Calculated properties

stannite copper cadmium tin sulfide [I-42m] by r2SCAN -> mass per unit volume 4.76 g/cm^3, decomposition energy (negative if stable) 4 meV/atom, E<sub>coh</sub> per atom 3.52 eV/atom [experiment: density = 4.766 g/cm³ (tetragonal, X-ray density)]
PdBrCl [P21] by rev-vdW-DF2 -> mass per unit volume 5.12 g/cm^3, decomposition energy (negative if stable) 10 meV/atom
Ti2Al [I4/mmm] by r2SCAN -> mass per unit volume 4.10 g/cm^3, decomposition energy (negative if stable) 48 meV/atom, E<sub>coh</sub> per atom 4.62 eV/atom, D(E<sub>F</sub>) 0.52 per eV per atom
HfTa<sub>7</sub>WCu [P4/nmm] by r2SCAN -> mass per unit volume 16.04 g/cm^3, E<sub>coh</sub> per atom 7.43 eV/atom, D(E<sub>F</sub>) 1.03 per eV per atom
MgInSb [F-43m] by r2SCAN -> mass per unit volume 5.17 g/cm^3, E<sub>coh</sub> per atom 2.37 eV/atom
Ca<sub>3</sub>CrS<sub>4</sub> [Cmce] by r²SCAN+rVV10 -> mass per unit volume 2.91 g/cm^3, decomposition energy (negative if stable) 54 meV/atom, E<sub>coh</sub> per atom 4.87 eV/atom
TlHoF4 [Cmcm] by r2SCAN -> mass per unit volume 6.20 g/cm^3, decomposition energy (negative if stable) 85 meV/atom
Tl<sub>3</sub>Ti<sub>2</sub>F<sub>11</sub> [I4/mmm] by r2SCAN -> mass per unit volume 5.33 g/cm^3, E<sub>coh</sub> per atom 4.67 eV/atom
NaCaP [Pnma] by r²SCAN+rVV10 -> mass per unit volume 2.31 g/cm^3, E<sub>coh</sub> per atom 3.28 eV/atom
LuCoGa<sub>5</sub> [P4/mmm] by PBEsol -> mass per unit volume 8.57 g/cm^3, D(E<sub>F</sub>) 0.27 per eV per atom
LuScW<sub>2</sub>N<sub>6</sub> [R3] by r²SCAN+rVV10 -> mass per unit volume 9.52 g/cm^3, decomposition energy (negative if stable) 44 meV/atom, E<sub>coh</sub> per atom 6.62 eV/atom
PdBe<sub>3</sub>B [R3m] by r2SCAN -> mass per unit volume 4.88 g/cm^3, E<sub>coh</sub> per atom 4.37 eV/atom, D(E<sub>F</sub>) 0.15 per eV per atom